DFT results

| formula | symmetry | system | method | remark | result |
|---|---|---|---|---|---|
| C4H4CaO6 | C2/c | substitutional S on the O site (S_O), site 8f at 0.1 0.46 0.8 | r2SCAN+rVV10 with HSE06 band edges | - | transition level above valence band (+1/0) 1.16 eV; transition level below conduction band (+1/0) 5.15 eV |
| SrGa4Al2 | Immm | - | DFT-r2SCAN | - | mean interband ε2 from 800 to 2500 nm 21 |
| Zr2Fe3Ir | R-3m | - | DFT-r2SCAN | - | net magnetic moment 1.1 μB/atom |
| K3Tl4Te4 | Immm | - | DFT-r2SCAN | - | bulk modulus 20 GPa |
| CuAu3 (100) (Pm-3m) on top of AgLaOS (102) (P4/nmm) | - | - | r2SCAN+rVV10 | this method failed a lab check: work of separation | work of separation 1.61 J/m² |
| Ti2NbCo9 | R-3m | - | r2SCAN + spin-orbit coupling | - | orbital moments (spins along c, Nb) -0.010 μB; orbital moments (spins along a, Nb) -0.006 μB |
| RaPb2Sb2 | R-3m | - | r2SCAN+rVV10 | - | volume 37 Å³/atom |
| Zr3Co2Ru | Cmmm | - | DFT-r2SCAN | - | states at the Fermi level per eV per atom of its element (Zr 4d) 0.60; states at the Fermi level per eV per atom of its element (Co 3d) 0.22; states at the Fermi level per eV per atom of its element (Ru 4d) 0.20 |
| CsTl5Bi2 | Immm | - | r2SCAN+rVV10 | - | interband ε2 (0.5 eV) 18; interband ε2 (0.75 eV) 28; interband ε2 (1 eV) 30; interband ε2 (1.25 eV) 23; interband ε2 (1.5 eV) 23; interband ε2 (2 eV) 21 |
| LiPaSe2 | R-3m | - | DFT-r2SCAN | - | formation energy -1.5 eV/atom |
| Hf3Ta2Co2 | C2/m | - | DFT-PBEsol | - | volume 17 Å³/atom |
| Sc2V2O7 | P-1 | - | r2SCAN+U | - | elastic constant (C45) -7.5 GPa; elastic constant (C46) -4.4 GPa; elastic constant (C56) 0.3 GPa |
| Mn7Sb(PO4)12 | P1 | - | r2SCAN+U | - | net magnetic moment 0.0 μB/atom |
| NbC (100) (Fm-3m) on top of WN (10-10) (P-6m2) | - | - | r2SCAN+rVV10 | - | work of separation 1.10 J/m²; shortest distance across 2.47 Å; contact potential -1.30 eV |
| Ba2In2Ge | C2/m | - | DFT-r2SCAN | - | field gradient Vzz (Ge) -6.14 ×10²¹ V/m²; field gradient's asymmetry (Ge) 0.24; quadrupole coupling size (Ge) 29.1 MHz; highest NQR line (Ge) 4.83 MHz |
| CaTiMo(PO4)3 | R3c | - | r2SCAN+U shifted to the HSE06 gap | - | calculated onset above band gap 0.02 eV; onset of direct absorption at 10 per μm 1.56 eV; direct absorption at 589 nm 2.3 per μm; efficiency of an ideal solar cell 0.5 μm thick by direct absorption 16.8 % |
| wurtzite GaP | - | +0.8% uniaxial strain along [11-20] | DFT-r2SCAN | - | energy relative to the unstrained cell 0.562 meV/atom; uniaxial stress, positive in tension 1.214 GPa |
| Mg6TiO8 | Fm-3m | holes | HSE06 + spin-orbit coupling | - | highest power factor over relaxation time (300 K) 32 ×10¹⁰ W/(m K² s); highest power factor over relaxation time (600 K) 52 ×10¹⁰ W/(m K² s); highest power factor over relaxation time (900 K) 58 ×10¹⁰ W/(m K² s) |
| T-YNbO4 | - | - | DFT-r2SCAN | - | distance to the next valence band 0.00 eV |
| BaSi(AsO4)2 | C2/m | n-type carriers | HSE06 + spin-orbit coupling | - | highest power factor over relaxation time (300 K) 2.8 ×10¹⁰ W/(m K² s); highest power factor over relaxation time (600 K) 7.8 ×10¹⁰ W/(m K² s); highest power factor over relaxation time (900 K) 14 ×10¹⁰ W/(m K² s) |
| Ti2GeSi3 | C2221 | - | DFT (LDA) | - | volume 14 Å³/atom |
| La3Zn11 | Immm | - | DFT-r2SCAN | - | elastic constant (C44) 44.0 GPa; elastic constant (C55) 16.2 GPa; elastic constant (C66) 40.9 GPa |
| Ag3NbSe4 | P-43m | at 600 K | r2SCAN+rVV10 | - | frequency below which heat is carried in 100 nm grains (50%) 22 cm-1; frequency below which heat is carried in 100 nm grains (90%) 53 cm-1 |
| CuInSnS4 thiospinel | Imma | - | the RPA on formation and cohesion (on r2SCAN's orbitals) | - | cohesive energy by the RPA 3.47 eV per atom |
| Cs3CeBi2Se6 | C2/m | - | r2SCAN+rVV10 | - | calculated band gap 0.9 eV |
| C10H12N2O8S2 | P-1 | - | r2SCAN+rVV10 | - | field gradient Vzz (N) 1.93 ×10²¹ V/m²; field gradient's asymmetry (N) 0.37; quadrupole coupling size (N) 0.956 MHz; highest NQR line (N) 0.805 MHz; field gradient Vzz (S) 7.52 ×10²¹ V/m²; field gradient's asymmetry (S) 0.22 |
| Mg8ZnN6 | P6_3/mcm | - | DFT-r2SCAN | - | lattice thermal conductivity along a at 300 K by the Boltzmann equation in r2SCAN 5.91 W/(m K); lattice thermal conductivity along b at 300 K by the Boltzmann equation in r2SCAN 5.91 W/(m K); lattice thermal conductivity along c at 300 K by the Boltzmann equation in r2SCAN 8.42 W/(m K); free path beyond which half of the heat is carried at 300 K by the Boltzmann equation in r2SCAN 39.8 nm; mean lattice thermal conductivity with one isotope of each element at 300 K by the Boltzmann equation in r2SCAN 6.91 W/(m K); share of the heat-carrying phonons' scattering that is by four-phonon collisions at 300 K by the Boltzmann equation in r2SCAN 4.1 % |
| La3TiSb5 | P6_3/mcm | - | r2SCAN+rVV10 | - | volume 28 Å³/atom |
| CsMoO2(PO4) | Fddd | - | DFT-r2SCAN | - | elastic constant (C44) 21.7 GPa; elastic constant (C55) 25.5 GPa; elastic constant (C66) 27.8 GPa |
| MgPd3Pt2 | P-3m1 | on the lattice of MgPd3Ag2 | rSCAN | - | density of states within about 0.2 eV of the Fermi level 0.863 states/eV per atom |
| HfNbSe2Te2 | P-3m1 | - | rVV10 | - | lowest optical phonon at the zone centre (negative if imaginary) 25.08 cm⁻¹ |
| Cs2(H3PO4)(SeO4) | P2_1/c | - | DFT-r2SCAN | - | density 3.42 g/cm³; energy above competing phases -2 meV/atom; cohesive energy 4.08 eV/atom |